HfZrCo2Sb2 (P-4m2)
functional: DFT (r2SCAN)
volume of the conventional unit cell (6 atoms): 110.6 Å³
volume per atom: 18.43 Å³

tetragonal Hf-Ta-Ru compound Hf2TaRu (P4/mmm)
functional: DFT (PBEsol)
conventional cell volume (4 atoms): 71.62 Å³

tetragonal Al4SnAs2Se (I-42m)
functional: hybrid DFT (HSE06)
remark: doubtful: two programs disagree under PBEsol
unit cell volume: 397.5 Å³
number of atoms in the cell: 16

hexagonal Pd-Ag compound PdAg (P-6m2)
functional: EAM (force field)
unit-cell volume: 31.55 Å³
number of atoms in the cell: 2
volume per atom: 15.77 Å³

NaH3Se2O6 (P21/c)
functional: DFT (PBE)
unit cell volume (24 atoms): 315.4 Å³

hexagonal Ca3IrAl3Si2 (calcium iridium aluminum silicide) (P-62m)
functional: MACE-MPA-0 (machine-learned potential)
unit cell volume: 179.2 Å³
number of atoms in the cell: 9

rhombohedral AsNi2GaO6 (R3)
functional: MACE-MPA-0 (machine-learned potential)
unit cell volume (hexagonal axes): 298.5 Å³
number of formula units Z: 3

tetragonal Sr-Al-Pt-Pb compound SrAl2PtPb (I4mm)
functional: DFT (PBEsol)
volume of the conventional unit cell (10 atoms): 225.8 Å³